Computed values

compound; space group; case; theory; adsorption energy of COOH by RPBE [eV]; adsorption energy of HCOO by RPBE [eV]
Ni2AsTe2; P63/mmc; (0001) surface; RPBE; 1.05; 0.53